Computed values

PET-MAD-S 1.6 (machine-learned potential) predicts that Pt7Ga2Sn in I4/mmm has a cell volume V of 327.6 Å³ and a number of formula units Z of 2.